CsRb2V3F12 (P-1) was studied in r²SCAN+U, where its cell volume V (18 atoms) equals 310.7 Å³.